First-principles data

r2SCAN+rVV10 predicts that BaSrZnAs₂ in Cmc2₁ has a nearest neighbours (Zn–As) of 2.58 Å, a nearest neighbours (Sr–As) of 3.02 Å and a nearest neighbours (Ba–As) of 3.21 Å.
DFT-r2SCAN predicts that Y₅Ge₂Sb in I4/mcm has a nearest neighbours (Y–Ge) of 2.89 Å and a nearest neighbours (Y–Sb) of 3.32 Å.